Computed values

At the r2SCAN+rVV10 level, rhombohedral Y$_{2}$PdTe in R3m shows a DOS(E$_{F}$) (with SOC) of 0.32 per eV per atom.

According to r2SCAN+rVV10, triclinic ordered Sn$_{0.75}$Ge$_{0.25}$O in P1 has a heat of formation of -1.38 eV/atom.

According to r²SCAN, a (110)-oriented surface of Heusler ScCu$_{2}$In in Fm$\bar{3}$m (ScCu$_{2}$In-terminated, with ScCu$_{2}$In beneath) has a shift of the outer Sc atoms toward the vacuum, relative to the slab midplane of 0.06 angstrom, a shift of the outer Cu atoms toward the vacuum, relative to the slab midplane of -0.09 angstrom and a shift of the outer In atoms toward the vacuum, relative to the slab midplane of 0.04 angstrom.

At the r²SCAN level, tetragonal CaZrCo$_{4}$P$_{4}$ in P4/mmm shows a bare intraband plasma frequency ħω_p of 3.63 eV, a smallest eigenvalue of the unscreened plasma frequency tensor of 3.41 eV, a ħω of the lowest plasmon of 20.09 eV, a percentage of solar radiation absorbed by an opaque slab of 49 %, a light transmittance τ$_{v}$ of a 10 nm layer of 30 % and an energy width ΔE of the hyperbolic window of 0.00 eV.

At the HSE level, Y2GaSn2 in C2/m shows a mean atomic volume of 25.5 Å³ per atom.

At the r²SCAN level, tetragonal Rh$_{4}$ZnAl$_{3}$ in I4/mmm shows an imaginary part of the interband dielectric function at 0.5 eV of 15, an imaginary part of the interband dielectric function at 0.75 eV of 15, an imaginary part of the interband dielectric function at 1 eV of 19, an imaginary part of the interband dielectric function at 1.25 eV of 22, an imaginary part of the interband dielectric function at 1.5 eV of 21 and an imaginary part of the interband dielectric function at 2 eV of 17.

According to r²SCAN, wolframite-type MgWO$_{4}$ in P2/c has a heat of formation of -2.67 eV/atom. When it is measured, the formation enthalpy is -345.2 kcal/mol, or -2.495 eV/atom (298 K).

According to HISS, a (110)-oriented surface of cubic Rh$_{2}$NiAl in Fm$\bar{3}$m (6.2 Å thick) (remark: doubtful: it includes the strain energy of another functional's geometry) has a surface energy of 1.81 J/m2.